DFT results

1. LaGa2 (P6/mmm): DFT (r2SCAN) DOS near E_F (about ±0.2 eV) 0.457 states/eV per atom, mean carrier speed at the Fermi energy 5.216 10⁵ m/s
2. PtP2O7(11-1) slab (P21/c, #14), O termination above O (out of 3 O), O, P, PO2, O, 2 O (out of 3 O) and O: DFT (r2SCAN) vertical relaxation of surface oxygen (negative towards the centre of the slab) -0.37 Å
3. Y6SbO12 (R-3, #148): DFT (r2SCAN) (remark: without LO-TO splitting) ω_max(Γ) 690 cm⁻¹
4. Ga3PAsSb (P3m1, #156): PET-MAD-S 1.6 (machine-learned potential) volume per atom 24 Å3/atom
5. BaRh3Ge6 (Cmcm, #63): DFT (r2SCAN) free-carrier plasma frequency 3.18 eV, √⟨v_F²⟩ 4.56 ×10⁵ m/s, ρ_0λ product 24.8 ×10⁻¹⁶ Ω m², minimum plasma energy ħω_p 1.52 eV, maximum plasma frequency 4.58 eV, ρλ along the most favorable axis 12.9 ×10⁻¹⁶ Ω m²
6. RhZnGa (C2/m): DFT (r2SCAN) volume-specific absorption cross-section σ_abs/V of a small sphere in H₂O (400–700 nm) 17 μm²/μm³, volume-specific absorption cross-section σ_abs/V of a small sphere in H₂O (700–1350 nm) 6.2 μm²/μm³
7. Y3Mg3C (Fd-3m, #227): DFT (r2SCAN) reflectivity for light of wavelength 450 nm 50 %, reflectivity for light of wavelength 550 nm 55 %, reflectivity for light of wavelength 633 nm 60 %, reflectivity for light of wavelength 650 nm 60 %
8. K2UB2O7 (C2/c, #15): DFT (r2SCAN) calculated smallest direct gap 2.50 eV, calculated SOC-corrected band gap 2.33 eV
9. ordered Mg0.5Zn0.5Al7 (Amm2, #38): DFT (r2SCAN) reflectivity for light of wavelength 450 nm 93 %, reflectivity for light of wavelength 550 nm 93 %, reflectivity for light of wavelength 633 nm 93 %, reflectivity for light of wavelength 650 nm 93 %
10. Hf2Ni2Rh4C (I4/mmm): DFT (r2SCAN) second-order elastic constant C11 381 GPa, second-order elastic constant C12 137 GPa, second-order elastic constant C13 181 GPa, second-order elastic constant C33 334 GPa, second-order elastic constant C44 112 GPa, second-order elastic constant C66 76.6 GPa
11. InGa7Sb8 (F-43m): r2SCAN+rVV10 (remark: may be too low, without LO-TO splitting) highest phonon frequency ω_max 225 cm⁻¹
12. LaPdIn4Ga2 (P4/mmm, #123), Mg_In, 1 out of 16: DFT (r2SCAN) lattice parameter a 4.569 Å, c-axis length 8.674 Å, average bond length at the dopant site (9 nearest neighbors) 2.964 Å, per-atom volume change ΔV/V_0 -0.560 %
13. ordered La3SiTe1.5Se0.5 (C2/m, #12): r2SCAN+rVV10 free-carrier plasma frequency 3.06 eV, √⟨v_F²⟩ 5.45 ×10⁵ m/s, ρ_0λ product 29.5 ×10⁻¹⁶ Ω m², minimum plasma energy ħω_p 2.77 eV, maximum plasma frequency 3.28 eV, ρλ along the most favorable axis 26.4 ×10⁻¹⁶ Ω m²
14. MgZr5Ru6 (Immm, #71): DFT (r2SCAN) bulk elastic modulus 185 GPa
15. AgCl (P4/nmm): r2SCAN+rVV10 D_calc 5.84 g cm⁻³, cohesion energy 2.87 eV per atom; vs experiment: AgCl (Fm-3m): cohesive energy 127 kcal/mol; AgCl (face centered cubic, Fm-3m): density 5.56 g/cm³
16. delta′-SrSiO3(10-2) slab, O (out of SrO) termination above Sr (out of SrO) and Si, from the bulk band edges: hybrid DFT (HSE06) surface electron affinity -0.1 eV